Computed values

DFT-r2SCAN predicts that NbWOs6 (P-3m1) has a unit cell volume of 235.4 Å³ and a number of formula units Z of 2.

EAM (force field) predicts that Pd5Ag (C2/m, No. 12) has a unit cell volume (12 atoms) of 180.1 Å³.

r2SCAN+rVV10 gives Ga2Ge2O4(CO3)2(O2) (C2, No. 5) a unit cell volume of 470.2 Å³ and a number of formula units Z of 2.

DFT-r2SCAN predicts that CsRbBr6 (R-3m, No. 166) has a unit cell volume (hexagonal axes) of 882.2 Å³, a number of formula units Z of 3 and a volume per atom of 36.76 Å³.